According to optPBE-vdW, Ru2Ir9Co (space group P4/mmm) (+1% biaxial strain in the (100) plane, other dimensions held) has a DOS near EF (about ±0.4 eV) of 1.039 states/eV per atom and a spin polarisation of the electronic states near the Fermi level of -1.01 %.

According to r²SCAN, Pd substituting for Si in Hf3Si2 (space group P4/mbm) (1 in 12) has a DOS near EF (about ±0.4 eV) of 0.664 states/eV per atom.

At the WC level, V2W3N5 (space group No. 187) shows a DOS near EF (about ±0.4 eV) of 0.392 states/eV per atom.

According to r²SCAN, a gold-for-iridium substitution (Au_Ir) (next to 3 Co and 9 Ir) in Ir3Co (space group No. 12) (1/27 substitution) has a DOS near EF (about ±0.4 eV) of 0.959 states/eV per atom, a spin polarisation of the electronic states near the Fermi level of -16.35 %, a net μ_spin per cell of 16.86 μB and a maximum local spin moment of 1.931 μB.